Computed values

LiBGeO₄ (I4̄) by DFT (PBEsol) → unit-cell volume 140.5 Å³, number of formula units Z 2
TiPt (R3̄m) by PET-OMAD-S (machine-learned potential) → unit-cell volume (hexagonal axes) 91.15 Å³, number of formula units Z 3
Nb₄InGaB₂ (P6̄m2) by DFT (r2SCAN) → unit-cell volume (8 atoms) 126.6 Å³, volume per atom 15.82 Å³
Sc2InN3 (P-3m1) by DFT (r2SCAN) → unit-cell volume 70.74 Å³, number of formula units Z 1
Ba₂AgTeO₆ (I4/m) by DFT (r2SCAN) → unit-cell volume (20 atoms) 295.0 Å³, volume per atom 14.75 Å³
NaMgGe (P4/nmm) by PET-OMat-S (machine-learned potential) → unit-cell volume 144.3 Å³, number of atoms in the cell 6
HfLi₄Hg (C2/m) by BEEF-vdW (remark: doubtful: it relaxed to a cell whose proportions differ from the given one's by over 8%) → unit-cell volume (Z = 2) 222.1 Å³
VGa₄ (Im3̄m) by DFT (r2SCAN) → unit-cell volume 190.6 Å³, number of atoms in the cell 10